* RuK4O4 [I4/m]: r2SCAN pressure coefficient of the band gap dE_g/dP 8.0 meV/GPa, calculated band gap volume deformation potential -0.27 eV, calculated a_V (lowest direct gap) -0.34 eV, logarithmic volume derivative of the magnetic moment 0.09, modulus of hydrostatic compression 33.8 GPa
* Ru4V3Ta [Im-3m]: r2SCAN largest atomic magnetic moment 1.16 μB, saturation magnetisation μ_0M_s 0.34 T, magnitude of the spin polarisation P at the Fermi energy 75 %, energy by which FM order is favored over the best competing order 38 meV per magnetic atom
* AgRbF3 [Pm-3m], double counting: following, kelvin: 600: PBEsol+DMFT at 600 K, paramagnetic band gap of the paramagnetic state from DMFT 2.3 eV, DMFT long-time local moment along one axis in the paramagnetic state, maximum over sites 0.90 μB, maximum instantaneous local moment along a single axis (DMFT) 0.95 μB
* amorphous Ge35S35Te30: r2SCAN+rVV10 (remark: a learned potential made the glass) harmonic lattice specific heat C_V at 100 K 0.212 J g⁻¹ K⁻¹, harmonic lattice specific heat C_V at 150 K 0.258 J g⁻¹ K⁻¹, harmonic lattice specific heat C_V at 200 K 0.284 J g⁻¹ K⁻¹, harmonic lattice specific heat C_V at 250 K 0.299 J g⁻¹ K⁻¹, harmonic lattice specific heat C_V at 300 K 0.308 J g⁻¹ K⁻¹, harmonic lattice specific heat C_V at 400 K 0.318 J g⁻¹ K⁻¹
* Al4PdNi2Co [R-3m]: r2SCAN volume 12 Å^3/atom
* SrMn3C4O12 [R32]: HSE06 size of the largest magnetic moment inside any manganese atomic sphere 4.26 μB
* Sn2NiCu3Ag2 [Pm]: PET-OMat-S (machine-learned potential) (remark: without LO-TO splitting) highest Γ-point phonon frequency 195 1/cm
* Sr2Ir3PtSb4 [P-4m2]: r2SCAN occupation n_5p per Sb atom 3.5, mean energy of the filled antimony 5p states measured from the Fermi level -4.08 eV
* amorphous SiB0.354C0.5N0.229 (density 2.721 g/cm³): r2SCAN+rVV10 (remark: a learned potential made the glass; this method failed its lab check; its conductivities tend to be low) Allen–Feldman thermal conductivity κ_AF at T = 600 K 1.23 W/m·K
* Au4Th3 [R-3]: r2SCAN stiffness coefficient c11 137 GPa, stiffness coefficient c12 102 GPa, stiffness coefficient c13 94.5 GPa, stiffness coefficient c33 123 GPa, stiffness coefficient c44 26.3 GPa, stiffness coefficient c14 2.2 GPa
* TaZr3N4 [R-3m]: r2SCAN real part ε_1 of the complex permittivity for 633 nm light -18, dielectric loss factor ε″ at 633 nm wavelength 3.1
* α-quartz silica, pair made of a fluorine interstitial defect and sulfur on the oxygen site: r2SCAN (remark: F_i can rearrange into a lower defect) binding energy E_b for S(O)^{+} + F(i)^{0} ⇌ (S(O)-F(i))^{+} (> 0 is attractive) 2.59 eV, binding energy E_b for S(O)^{0} + F(i)^{0} ⇌ (S(O)-F(i))^{0} (> 0 is attractive) 2.02 eV, binding energy E_b for S(O)^{0} + F(i)^{-} ⇌ (S(O)-F(i))^{-} (> 0 is attractive) 0.45 eV
* Pd2Ni2Ti2HfAs4 [Pm]: r2SCAN mean net atomic charge of Hf from Bader analysis 1.74 e, mean net atomic charge of Ti from Bader analysis 1.44 e, mean net atomic charge of Ni from Bader analysis -0.14 e, mean net atomic charge of Pd from Bader analysis -0.51 e, mean net atomic charge of As from Bader analysis -0.83 e
* CrScBi2O6 [P2_1/c]: r2SCAN+U occupation n_6s per Bi atom 1.8, centre of gravity of the occupied Bi 6s states with respect to the top of the valence band -8.77 eV, occupation n_6p per Bi atom 1.3, centre of gravity of the occupied Bi 6p states with respect to the top of the valence band -4.40 eV, occupation n_3d per Sc atom 1.2, centre of gravity of the occupied Sc 3d states with respect to the top of the valence band -3.80 eV
* GaPd2Ba [R-3m]: r2SCAN (remark: metallic, and in good metals electrons carry most of the heat) electronic thermal conductivity from the Wiedemann–Franz law at 300 K 28 W/m·K, ratio of bulk to shear moduli (K/G) 3.04, longitudinal wave velocity 3.40 km s⁻¹, transverse sound velocity 1.63 km s⁻¹, average elastic wave velocity v_m 1.83 km s⁻¹, Debye temp. 190 K, minimum phonon thermal conductivity 0.45 W/m·K
* AlIn4Ag3Sr2 [P-4m2]: r2SCAN volume 25 Å^3/atom
* yttrium orthovanadate (YVO4) [I4_1/amd], at a pressure of 3 GPa: HSE06+BSE binding energy of the first direct exciton 1.031 eV, optical gap (lowest bright exciton) 3.984 eV, refractive index n at 589 nm with electron-hole interaction 2.125; vs experimental value: YVO4 (I41/amd) at ambient pressure: refractive index 1.97 (at 800 nm)
* CsScSTe [R3m]: WC average electron effective mass 0.50 m_0
* Cd2MgS2Te [P3m1], (0001)-plane biaxial strain: +4.5%: SevenNet-l3i5 (machine-learned potential) lowest Γ-point phonon frequency excluding acoustic modes (imaginary reported as negative) 36.50 1/cm
* AlIn2P3 [I-4m2], manganese on the indium site: r2SCAN, against HSE06's band edges acceptor transition level relative to the valence band maximum 0.59 eV, deepest defect level measured from the nearest band edge 0.59 eV
* cadmium pyrotantalate (Cd2Ta2O7) [Fd-3m], (211) surface: r2SCAN E_surf 1.8 J/m^2
* simple cubic barium bismuthate: r2SCAN (remark: metallic, and in good metals electrons carry most of the heat) ratio of bulk to shear moduli (K/G) 1.88, longitudinal wave velocity 5.16 km s⁻¹, transverse sound velocity 2.87 km s⁻¹, average elastic wave velocity v_m 3.20 km s⁻¹, Debye temp. 373 K, minimum phonon thermal conductivity 0.93 W/m·K
* CaZn2Bi2 [P-3m1], (11-20) surface, 9.1 Å film: PET-OMat-S (machine-learned potential) E_surf 0.3 J/m^2
* NBBF (NaBe2(BO3)F2) [C2]: r2SCAN shifted to the HSE06 gap principal refractive index at 589 nm (axis close to the bc-plane normal) 1.42, refractive index along the b axis at 589 nm 1.47, refractive index (589 nm, 3° from c) 1.48